DFT results

Q: What does r2SCAN give for Fe₂La₂SiGe₃ (Cm)?
A: The unit-cell volume is 604.6 Å³, the number of formula units Z is 4 and the volume per atom is 18.89 Å³.

Q: What does PBEsol give for Co6BSnPb (P4/nmm)?
A: The unit-cell volume is 212.5 Å³ and the number of atoms in the cell is 18.